{"compound": "GaVSi2", "space_group": "P4/nmm", "method": "r²SCAN", "density ρ [g cm⁻³]": 5.26, "formation energy ΔE_cp relative to the most competing phases [meV/atom]": 108, "E_coh [eV per atom]": 4.45, "electronic DOS g(E_F) [per eV per atom]": 0.38}
{"compound": "amorphous indium tin germanium zinc oxide (Sn/(In+Sn+Ge+Zn) = 0.27, Ge/(In+Sn+Ge+Zn) = 0.26, Zn/(In+Sn+Ge+Zn) = 0.17)", "method": "r2SCAN+rVV10", "remark": "a learned potential made the glass", "density ρ [g cm⁻³]": 5.964, "Young's modulus (Y) [GPa]": 100.163, "average cation CN": 5.239, "average bond length d_avg [Å]": 2.030, "E_form [eV per atom]": -1.736}
{"compound": "GeVO4", "space_group": "Cmmm", "method": "r2SCAN+U", "density ρ [g cm⁻³]": 5.43, "formation energy ΔE_cp relative to the most competing phases [meV/atom]": 6}
{"compound": "amorphous Sn-Si-O (cation ratio Sn:Si = 71:29)", "method": "r2SCAN+rVV10", "remark": "a learned potential made the glass", "density ρ [g cm⁻³]": 5.213, "Young's modulus (Y) [GPa]": 95.753, "average cation CN": 5.187, "average bond length d_avg [Å]": 1.960, "E_form [eV per atom]": -2.036}
{"compound": "amorphous indium hafnium tin oxide (Hf/(In+Hf+Sn) = 0.3, Sn/(In+Hf+Sn) = 0.11)", "method": "r2SCAN+rVV10", "remark": "a learned potential made the glass", "density ρ [g cm⁻³]": 7.62}
{"compound": "Sr2CaAsN", "space_group": "Imma", "method": "r2SCAN+rVV10", "density ρ [g cm⁻³]": 4.16}
{"compound": "amorphous hafnium tantalum zirconium oxide (Ta/(Hf+Ta+Zr) = 0.29, Zr/(Hf+Ta+Zr) = 0.14)", "method": "r2SCAN+rVV10", "remark": "a learned potential made the glass", "density ρ [g cm⁻³]": 8.27}
{"compound": "amorphous Si49Y30B21 oxide", "method": "r2SCAN+rVV10", "remark": "a learned potential made the glass", "density ρ [g cm⁻³]": 3.231, "Young's modulus (Y) [GPa]": 74.368, "average cation CN": 4.539, "average bond length d_avg [Å]": 1.885, "E_form [eV per atom]": -3.155}
{"compound": "Cd2CaAs2", "space_group": "P-3m1", "method": "r²SCAN", "density ρ [g cm⁻³]": 5.69, "formation energy ΔE_cp relative to the most competing phases [meV/atom]": -86, "E_coh [eV per atom]": 2.74, "measured": "density 5.74 g/cm³ (CaAl2Si2 type, X-ray density, X-ray diffraction)"}
{"compound": "Mg2SnNa2Te4", "space_group": "C2/m", "method": "r²SCAN", "density ρ [g cm⁻³]": 4.120, "mean nearest-neighbour distance [Å]": 2.897, "a [Å]": 17.00, "length of lattice vector b [Å]": 4.484, "unit cell dimension c [Å]": 8.685, "cell angle beta (conventional cell) [deg]": 118.2}
{"compound": "calcite-type GaBO3", "method": "r²SCAN", "density ρ [g cm⁻³]": 4.98, "E_coh [eV per atom]": 5.85}
{"compound": "stannite CdCu2GeSe4", "method": "r²SCAN", "density ρ [g cm⁻³]": 5.65, "formation energy ΔE_cp relative to the most competing phases [meV/atom]": 3, "E_coh [eV per atom]": 3.27, "measured": "density 5.707 g/cm³ (stannite, 300 K, X-ray)"}
{"compound": "V2B3", "space_group": "Cmcm", "method": "r²SCAN", "density ρ [g cm⁻³]": 5.42, "formation energy ΔE_cp relative to the most competing phases [meV/atom]": 2, "E_coh [eV per atom]": 6.43, "electronic DOS g(E_F) [per eV per atom]": 0.39}
{"compound": "BeHg3S4", "space_group": "I-42m", "method": "r²SCAN", "density ρ [g cm⁻³]": 6.85, "formation energy ΔE_cp relative to the most competing phases [meV/atom]": 51, "E_coh [eV per atom]": 2.55}
{"compound": "AlIn2LiSb2Te2", "space_group": "P-421m", "method": "r2SCAN+rVV10", "density ρ [g cm⁻³]": 4.93, "formation energy ΔE_cp relative to the most competing phases [meV/atom]": 25, "E_coh [eV per atom]": 3.15}
{"compound": "PtIrW2", "space_group": "Cmmm", "method": "r²SCAN", "density ρ [g cm⁻³]": 20.81, "mean nearest-neighbour distance [Å]": 2.734, "a [Å]": 5.468, "length of lattice vector b [Å]": 8.056, "unit cell dimension c [Å]": 2.735, "average Pt-site bond length (12 nearest neighbors) [Å]": 2.773}
{"compound": "amorphous Sn-Si-O (cation ratio Sn:Si = 80:20)", "method": "r2SCAN+rVV10", "remark": "a learned potential made the glass", "density ρ [g cm⁻³]": 5.682, "Young's modulus (Y) [GPa]": 107.110, "average cation CN": 5.463, "average bond length d_avg [Å]": 2.001, "E_form [eV per atom]": -1.945}
{"compound": "amorphous Fe48Y19Co17Ga16", "method": "r²SCAN", "remark": "a learned potential made the glass", "density ρ [g cm⁻³]": 6.812, "E_form [eV per atom]": -0.069}
{"compound": "In7Ba2Ge", "space_group": "P-4m2", "method": "r²SCAN", "density ρ [g cm⁻³]": 6.44}
{"compound": "amorphous Al55Si45 oxynitride with 6% N", "method": "r2SCAN+rVV10", "remark": "a learned potential made the glass", "density ρ [g cm⁻³]": 2.70}
{"compound": "amorphous tantalum titanium tungsten oxide (Ti/(Ta+Ti+W) = 0.26, W/(Ta+Ti+W) = 0.26)", "method": "r2SCAN+rVV10", "remark": "a learned potential made the glass", "density ρ [g cm⁻³]": 6.23}
{"compound": "amorphous Se-Ge-Sb (20 at.% Ge and 12 at.% Sb, balance Se)", "method": "r2SCAN+rVV10", "remark": "a learned potential made the glass", "density ρ [g cm⁻³]": 4.46}
{"compound": "amorphous In13Te87", "method": "r2SCAN+rVV10", "density ρ [g cm⁻³]": 5.784, "Young's modulus (Y) [GPa]": 20.398, "average coordination number Z": 2.698, "average bond length d_avg [Å]": 2.866}
{"compound": "amorphous IZO (In:Zn = 93:7)", "method": "r2SCAN+rVV10", "remark": "a learned potential made the glass", "density ρ [g cm⁻³]": 6.78}